DFT results

Nd2MnO4 (space group Fmmm)
functional: rigid-ion Morse (force field)
remark: doubtful: it relaxed to a cell whose proportions differ from the given one's by over 8%
cell volume V: 402.2 Å³
number of formula units Z: 4

FePtAuCu (space group I-4m2)
functional: GGA-PBEsol
cell volume V: 110.7 Å³
number of atoms in the cell: 8

Hf7V9Si8 (space group P4mm)
functional: r²SCAN
cell volume V: 372.2 Å³
number of formula units Z: 1

TaNb2VO10 (space group Pm)
functional: CHGNet 0.3.0 (machine-learned potential)
cell volume V (Z = 1): 196.3 Å³
volume per atom: 14.02 Å³

Rb3LiBe2F8 (space group P-3m1)
functional: r²SCAN
cell volume V: 199.1 Å³
number of formula units Z: 1

Sm2RhGe2 (space group C2/m)
functional: r²SCAN
cell volume V: 432.8 Å³
number of atoms in the cell: 20

YbCuBi (space group P6_3mc)
functional: GGA-PBEsol
cell volume V (Z = 2): 133.5 Å³

In16OsNb15O48 (space group R3)
functional: r2SCAN+rVV10
cell volume V (hexagonal axes, 240 atoms): 3768 Å³

CoGeTe (space group Pbca)
functional: r²SCAN
cell volume V: 426.0 Å³
number of atoms in the cell: 24

K2Ti3VO9 (space group C2/m)
functional: PBE+U
cell volume V: 825.6 Å³
number of formula units Z: 4
volume per atom: 13.76 Å³

TaMo3 (space group Immm)
functional: r²SCAN
cell volume V: 128.9 Å³
number of atoms in the cell: 8

Pd7Ag4 (space group C2/m)
functional: GGA-PBEsol
cell volume V (Z = 2): 334.6 Å³